Calculated properties

ErMgHg2 (Fm-3m, no. 225); r2SCAN meta-GGA; ρ_ph(300 K) along the best-conducting direction (r2SCAN): 9.78 μΩ·cm; maximum-to-minimum directional resistivity ratio from the r²SCAN functional: 1.00; phonon-limited resistivity at 77 K from the Ziman formula (r2SCAN): 2.11 μΩ·cm; r2SCAN phonon-limited TCR at 300 K: 0.343 % per K; Drude mean free time of electrons at 300 K from the r2SCAN functional: 13.2 fs; ħω_p (r²SCAN): 6.15 eV
Nb3Rh (Pm-3n); r2SCAN meta-GGA; ρ_ph(300 K) along the best-conducting direction (r2SCAN): 33.16 μΩ·cm; maximum-to-minimum directional resistivity ratio from the r²SCAN functional: 1.00; phonon-limited resistivity at 77 K from the Ziman formula (r2SCAN): 4.89 μΩ·cm; r2SCAN phonon-limited TCR at 300 K: 0.364 % per K; Drude mean free time of electrons at 300 K from the r2SCAN functional: 9.9 fs; ħω_p (r²SCAN): 3.87 eV